Simulation summary

We ran r²SCAN+rVV10 on Zr2BiTe (space group P21/c) and found that its E_hull is 60 meV atom⁻¹, its E_coh is 4.98 eV per atom, its Fermi-level density of states is 0.62 per eV per atom, its Sommerfeld constant without mass enhancement is 5.80 mJ/(mol K²), its ρ_calc is 8.50 g/cm^3 and its energy of formation including the spin-orbit interaction is -0.717 eV per atom.
We ran PBEsol+DMFT on Y2CoNi3Ge4 (space group P-4m2, no. 115) and found that its electronic specific-heat coefficient γ is 21.29 mJ/(mol K²).
When In6GaBi2 (space group Amm2) is calculated with r²SCAN+rVV10, the E_hull is 67 meV atom⁻¹, the E_coh is 2.62 eV per atom, the Fermi-level density of states is 0.45 per eV per atom, the Sommerfeld constant without mass enhancement is 9.45 mJ/(mol K²), the ρ_calc is 7.90 g/cm^3 and the energy of formation including the spin-orbit interaction is 0.045 eV per atom.
When Ta4Rh3 (space group P6/mmm, no. 191) is calculated with r2SCAN meta-GGA, the E_hull is 66 meV atom⁻¹, the E_coh is 7.29 eV per atom, the Fermi-level density of states is 0.67 per eV per atom, the Sommerfeld constant without mass enhancement is 10.99 mJ/(mol K²), the ρ_calc is 15.16 g/cm^3 and the energy of formation including the spin-orbit interaction is -0.416 eV per atom.
We ran r2SCAN meta-GGA on NiPd4Cu (space group P4/mmm, no. 123) and found that its E_hull is 2 meV atom⁻¹, its E_coh is 4.21 eV per atom, its Fermi-level density of states is 0.67 per eV per atom, its Sommerfeld constant without mass enhancement is 9.48 mJ/(mol K²) and its ρ_calc is 11.06 g/cm^3.
We ran PBEsol+DMFT on Nb2WVS8 (space group Pmm2, no. 25) and found that its electronic specific-heat coefficient γ is 29.77 mJ/(mol K²).
We ran r2SCAN meta-GGA on CaBe2N2 (space group I4/mcm, no. 140) and found that its entropy at 298.15 K is 66.00 J/(mol K).
We ran r2SCAN meta-GGA on Ti2PtGe2 (space group C2/m, no. 12) and found that its E_hull is 177 meV atom⁻¹, its E_coh is 5.23 eV per atom, its Fermi-level density of states is 0.54 per eV per atom, its Sommerfeld constant without mass enhancement is 6.30 mJ/(mol K²), its ρ_calc is 8.94 g/cm^3 and its energy of formation including the spin-orbit interaction is -0.668 eV per atom.
We ran r2SCAN meta-GGA on W0.52Ni0.37Al0.11 amorphous alloy (remark: a learned potential made the glass; some cells are partly ordered) and found that its DOS(E_F) is 0.71 per eV per atom and its noninteracting Sommerfeld coefficient is 2.0 ×10⁻⁴ k_B/K per atom.
When MgRh4ZnGa2 (space group P4/mmm, no. 123) is calculated with PBEsol+DMFT, the electronic specific-heat coefficient γ is 6.104 mJ/(mol K²).
When Ti3NbPd2 (space group P4/mmm, no. 123) is calculated with PBEsol+DMFT, the electronic specific-heat coefficient γ is 23.298 mJ/(mol K²).
When Ba2AgP (space group R-3m, no. 166) is calculated with r²SCAN+rVV10, the C_v(50 K) is 58.4 J/(mol K), the C_v(100 K) is 82.4 J/(mol K), the C_v(200 K) is 94.4 J/(mol K), the C_v(298 K) is 97.2 J/(mol K), the C_v(600 K) is 99.2 J/(mol K) and the C_v(1000 K) is 99.6 J/(mol K).
When NiPd6Ag2 (space group Fmmm, no. 69) is calculated with r2SCAN meta-GGA, the E_hull is 50 meV atom⁻¹, the E_coh is 3.88 eV per atom, the Fermi-level density of states is 0.60 per eV per atom, the Sommerfeld constant without mass enhancement is 12.78 mJ/(mol K²) and the ρ_calc is 11.19 g/cm^3.
When HfTiAg2Ge4 (space group P4mm) is calculated with r2SCAN meta-GGA, the E_hull is 130 meV atom⁻¹, the E_coh is 4.27 eV per atom, the Fermi-level density of states is 0.40 per eV per atom, the Sommerfeld constant without mass enhancement is 7.52 mJ/(mol K²), the ρ_calc is 8.87 g/cm^3 and the energy of formation including the spin-orbit interaction is -0.236 eV per atom.
We ran r2SCAN meta-GGA on LaSc3Ni8 (space group P3m1) and found that its E_hull is 59 meV atom⁻¹, its E_coh is 4.81 eV per atom, its Fermi-level density of states is 0.70 per eV per atom, its Sommerfeld constant without mass enhancement is 19.7 mJ/(mol K²) and its ρ_calc is 7.25 g/cm^3.
When FeRuAl4 (space group Cmmm) is calculated with PBEsol+DMFT, the electronic specific-heat coefficient γ is 1.890 mJ/(mol K²).